Calculated properties

formula & space group & functional & wavelength of the dip in R(λ) [nm] & R at the reflectance dip [%] \\
\hline
Sc$_{3}$NiPd$_{2}$ & P4/mmm, No. 123 & r2SCAN & 440 & 28 \\
Ba2AuSn & P4/mmm & r2SCAN & 690 & 50 \\